Computed values

(0001)-oriented PbSn₃O₈ surface (P-3m1) by band alignment in G0W0 (on r2SCAN's bands) -> surface ionisation energy by G0W0 at the most stable face 9.54 eV, surface electron affinity by G0W0 6.39 eV
Ni₅ZnB₂ (Immm) by r²SCAN -> elastic constant (C11) 238 GPa, elastic constant (C12) 147 GPa, elastic constant (C13) 178 GPa, elastic constant (C22) 356 GPa, elastic constant (C23) 160 GPa, elastic constant (C33) 246 GPa
Eu3SiO6 (Cmc21) by r²SCAN -> states at the Fermi level per eV per atom of its element (Eu 5d) 0.044, states at the Fermi level per eV per atom of its element (Eu 4f) 3.05, states at the Fermi level per eV per atom of its element (Si 3p) 0.009, states at the Fermi level per eV per atom of its element (O 2p) 0.075
HfFeB₄ (Cmmm) by r2SCAN with spin–orbit coupling -> magnetic anisotropy constant 0.10 MJ/m³
SnSb₄Se₅S₂ (P-3m1) by r2SCAN+rVV10 -> volume 26 Å³/atom
β-MnB by r²SCAN -> mean on site force constant (Mn) 273 N/m, mean on site force constant (B) 234 N/m
Pd₄PtAg₃ (C2/m) by r²SCAN -> calculated band gap with spin-orbit coupling 0.00 eV
ThZr2 (P6/mmm), (10-11) surface by r²SCAN -> work function 3.5 eV
NbMo3S2Se6 (P3m1) by rev-vdW-DF2 -> density of states within about 0.4 eV of the Fermi level 0.235 states/eV per atom
Y₂BiO₂ (I4/mmm) by r²SCAN -> width of the clear window above the lowest plasmon 0.42 eV, width of the hyperbolic range of photon energy 1.97 eV, chroma C* 48, lightness L* 70, redness a* 25, yellowness b* 41
La₂AuAl₃ (P6₃/mmc) by r²SCAN -> bulk modulus 80 GPa
Ba2RuRhSi2 (P-4m2) by r2SCAN+rVV10 -> shear modulus 20.5 GPa, Young's modulus 50.8 GPa, Poisson ratio 0.24, density 5.32 g/cm³, hydrostatic bulk modulus 23.4 GPa, universal anisotropy index 6.6